Task: estimate the MACE-MPA-0 (machine-learned potential) result for FeRbCl3 in Pm-3m, No. 221.
Answer: unit-cell volume 125.4 Å³, number of formula units Z 1 and volume per atom 25.09 Å³

Task: estimate the PBE result for Ti2SrBaO6 in Amm2, No. 38.
Answer: unit-cell volume (20 atoms) 256.3 Å³

Task: estimate the r2SCAN+rVV10 result for GeS2 in P21/m, No. 11.
Answer: unit-cell volume (Z = 26) 1728 Å³

Task: estimate the SevenNet-l3i5 (machine-learned potential) result for GaInLu3N5 in R3m, No. 160.
Answer: unit-cell volume (hexagonal axes, 30 atoms) 376.9 Å³

Q: What does r2SCAN give for In3Pd2Co4Zr2Li in Immm, No. 71?
A: The unit-cell volume is 380.2 Å³ and the number of atoms in the cell is 24.

Task: estimate the PBE result for NpCoSi2 in Cmcm.
Answer: unit-cell volume 256.6 Å³ and number of atoms in the cell 16

Task: estimate the vdW-DF2 result for Pd2HfGa in Fm-3m.
Answer: unit-cell volume (Z = 4) 287.8 Å³

Q: What does r2SCAN give for FeMnTa4 in P4/nmm, No. 129?
A: The unit-cell volume (Z = 2) is 192.8 Å³.

Task: estimate the LDA result for PtCo4Fe3 in I4/mmm, No. 139.
Answer: unit-cell volume (16 atoms) 177.8 Å³

Task: estimate the PBE result for SnZnLi2S4 in Pmn21, No. 31.
Answer: unit-cell volume 350.3 Å³ and number of formula units Z 2

Task: estimate the r2SCAN result for YThCo2 in I41md.
Answer: unit-cell volume (16 atoms) 334.1 Å³ and volume per atom 20.88 Å³

Q: What does r2SCAN give for Ga3Fe13 in Amm2, No. 38?
A: The unit-cell volume is 387.2 Å³ and the number of formula units Z is 2.

Q: What does PBEsol+D3 give for AuLi4I2Cl in P2/m, No. 10?
A: The unit-cell volume is 164.4 Å³, the number of formula units Z is 1 and the volume per atom is 20.55 Å³.

Q: What does PBEsol give for GaRuLa3 in Fmmm, No. 69?
A: The unit-cell volume (Z = 8) is 1008 Å³.

Q: What does PET-OMat-S (machine-learned potential) give for RhAuO2 in R-3m, No. 166?
A: The unit-cell volume (hexagonal axes, 12 atoms) is 155.8 Å³.

Q: What does r2SCAN+rVV10 give for MnKTe2 in I-4m2, No. 119?
A: The unit-cell volume (Z = 2) is 261.8 Å³.

Task: estimate the PET-OMAD-S (machine-learned potential) result for KSiH3 in P21/m.
Answer: unit-cell volume 150.3 Å³ and number of atoms in the cell 10

Q: What does r2SCAN+rVV10 give for U2PaNa3Te6 in C2/m, No. 12?
A: The unit-cell volume is 764.9 Å³ and the number of atoms in the cell is 24.

Q: What does SevenNet-0 (machine-learned potential) give for AlAuMoTi in Pmmm, No. 47?
A: The unit-cell volume (4 atoms) is 63.29 Å³.

Q: What does PBEsol give for CdMg5S5Se in P3m1?
A: The unit-cell volume is 281.7 Å³ and the number of formula units Z is 1.

Q: What does HSE06 give for H2O2 in P41212, No. 92?
A: The unit-cell volume (16 atoms) is 141.0 Å³ and the volume per atom is 8.810 Å³.

Task: estimate the HSE06+D3 result for C7H4Br2O in P21.
Answer: unit-cell volume (Z = 2) 386.6 Å³

Q: What does r2SCAN give for LaAg3P3O12 in Fm-3c, No. 226?
A: The unit-cell volume (Z = 8) is 2161 Å³.

Task: estimate the PBE result for SrCa3 in Fm-3m.
Answer: unit-cell volume 717.1 Å³ and number of formula units Z 4

Task: estimate the r2SCAN+rVV10 result for CuYSb2 in P4/nmm, No. 129.
Answer: unit-cell volume 180.2 Å³ and number of atoms in the cell 8

Task: estimate the PBE result for GaAgSeS in P21/c, No. 14.
Answer: unit-cell volume 389.6 Å³ and number of atoms in the cell 16

Task: estimate the r2SCAN result for Hf2InC in R-3m.
Answer: unit-cell volume (hexagonal axes, 12 atoms) 210.9 Å³

Q: What does AM05 give for La2AuGe in Fm-3m?
A: The unit-cell volume (16 atoms) is 411.8 Å³.

Q: What does PET-OMat-S (machine-learned potential) give for Nb3ZrC2N2 in P4/mmm, No. 123?
A: The unit-cell volume (Z = 1) is 92.45 Å³.

Task: estimate the PBEsol result for cubic Laves phase Co2Ti.
Answer: unit-cell volume 280.5 Å³ and number of atoms in the cell 24

Task: estimate the r2SCAN result for Mn21Ta2C6 in Fmm2, No. 42.
Answer: unit-cell volume (116 atoms) 1250 Å³

Q: What does r2SCAN give for InPd2Tm in Fm-3m, No. 225?
A: The unit-cell volume (Z = 4) is 297.8 Å³ and the volume per atom is 18.61 Å³.